RhNaO2 [Fd-3m, no. 227] by r2SCAN meta-GGA → formation energy per atom -1.35 eV atom⁻¹
ordered Ba0.5Sr0.5TiO3 [P4mm, no. 99] by r2SCAN meta-GGA → formation energy per atom -3.42 eV atom⁻¹